First-principles data

compound & method & magnetic moment [μ_B/atom] \\
\hline
1T-MoS$_{2}$ & PBEsol & 0.00 \\